Simulation summary

Q: What does r2SCAN give for the YH2/6H-SiC(000-1) metal-semiconductor junction?
A: The interface energy is 1.45 J/m².

Q: What does r²SCAN+SOC give for n-type carriers in ordered SrSe0.5S0.5 (No. 166)?
A: The Seebeck coefficient at 300 K (doping 1e+18 per cm³) is -494 μV/K, the Seebeck coefficient at 300 K (doping 1e+19 per cm³) is -298 μV/K, the Seebeck coefficient at 300 K (doping 1e+20 per cm³) is -124 μV/K and the Seebeck coefficient at 300 K (doping 1e+21 per cm³) is -31 μV/K.